DFT results

PET-OMat-S (machine-learned potential) gives ordered Nb₀.₅Ta₀.₅Mo₂ (#65) (sheared by +4.5% between the [100] and [001] axes) an energy relative to the unstrained cell of 12.62 meV/atom and a shear stress of 5.462 GPa.
SG4 predicts that NiAs-type barium oxide (#194) (+2.4% axial strain along [1-100] at fixed cross-section) has an energy relative to the unstrained cell of 3.476 meV/atom and a uniaxial stress, positive in tension of 2.555 GPa.
PET-OMat-S (machine-learned potential) gives Cd4MgZnSe5Te (Cm) (-2% biaxial strain in the (001) plane) an energy relative to the unstrained cell of 4.649 meV/atom and a mean in-plane stress, positive in tension of -1.285 GPa.
MACE-MPA-0 (machine-learned potential) gives Hg3WN4 (I-42m) (+2% uniaxial strain along [001], other dimensions held) an energy relative to the unstrained cell of 2.686 meV/atom and a uniaxial stress, positive in tension of 2.563 GPa.
r2SCAN+D3(BJ) gives Bi3SbS2Te4 (R3m) (-3.6% biaxial strain in the (0001) plane) an energy relative to the unstrained cell of 22.38 meV/atom and a mean in-plane stress, positive in tension of -3.310 GPa.
WC predicts that delafossite silver gallium oxide (#166) (+0.8% strain applied along the [0001] axis) has an energy relative to the unstrained cell of 0.939 meV/atom and a uniaxial stress, positive in tension of 3.054 GPa.
GFN1-xTB (tight binding) predicts that Al₃P₂As (#156) (+2.25% (0001) biaxial strain) has an energy relative to the unstrained cell of 9.293 meV/atom and a mean in-plane stress, positive in tension of 2.966 GPa.
r2SCAN+D3(BJ) gives LuAgSSe (#166) (+3% biaxial strain in (11-20), no Poisson relaxation) an energy relative to the unstrained cell of 18.00 meV/atom and a mean in-plane stress, positive in tension of 4.053 GPa.